Calculated properties

orthorhombic Ca₃MgF₈ in Immm, No. 71 by DD-RSH-CAM -> computed smallest direct gap 13.49 eV
rhombohedral K₄ZnSb₂ in R3̄m, No. 166 by PBEsol -> computed smallest direct gap 0.970 eV
monoclinic Cu₂CdGeS₂Se₂ in C2, No. 5 by mBJ -> computed smallest direct gap 0.816 eV
orthorhombic BaSr₂CaS₄ in Cmmm, No. 65, under biaxial strain of -1% in the (001) plane by MS0 -> computed smallest direct gap 2.920 eV
hexagonal WN₂ in P6₄22, No. 181, (101̄1) face, slab thickness = 11.9 Å by HISS+SOC -> computed smallest direct gap 0.863 eV
orthorhombic LaCu₂BiO₂Te₂ in Cmm2, No. 35 by PBEsol+D3(BJ) -> computed smallest direct gap 0.498 eV
cubic SrMgYTaO₆ in F4̄3m, No. 216 by HSE06 -> computed smallest direct gap 4.695 eV, hole mass (harmonic mean over directions) 1.066 m_e
orthorhombic GaSeS in Pmna, No. 53 by PBEsol+D3 -> computed smallest direct gap 1.985 eV
tetragonal MgSeO₄ in I4̄, No. 82, under biaxial strain of +1.5% in the (001) plane by HSE06 -> computed smallest direct gap 6.287 eV
orthorhombic CaN₆ in Fddd, No. 70, lattice fixed to that of SrN₆ by LDA -> computed smallest direct gap 3.215 eV
tetragonal CdAs₂ in I4₁22, No. 98 by r²SCAN -> computed smallest direct gap 1.183 eV
trigonal KAsS₂ in P3̄m1, No. 164 by HSE06 -> computed smallest direct gap 2.385 eV, hole mass (harmonic mean over directions) 0.860 m_e, shear modulus (Hill average) 30.19 GPa, Young's modulus (Hill average) 75.14 GPa, elastic constant C11 93.00 GPa, elastic constant C12 26.72 GPa
monoclinic CsRbBi₂F₈ in C2, No. 5 by PBEsol+D3(BJ) -> computed smallest direct gap 4.566 eV
K2Sr2AsP in P-4m2 by HSE06 -> computed smallest direct gap 1.779 eV
α-Bi₂O₃, uniaxially strained by -2% along [100] by GW (G0W0 from HSE06) -> computed smallest direct gap 3.839 eV [experiment: unstrained Bi2O3 (β, tetragonal, P-421c): band gap = 2.58 eV]
hexagonal KAgTe in P6̄m2, No. 187 by PBEsol -> computed smallest direct gap 0.472 eV
trigonal InGaAl₄Sb₆ in P3m1, No. 156 by r2SCAN0 -> computed smallest direct gap 1.632 eV
zinc-blende AlAs by evGW0@r2SCAN -> computed smallest direct gap 3.322 eV [experiment: smallest direct gap = 2.9 eV (300 K)]
GeAt2 in P63mc by HSE06 -> computed smallest direct gap 1.818 eV, hole mass (harmonic mean over directions) 1.062 m_e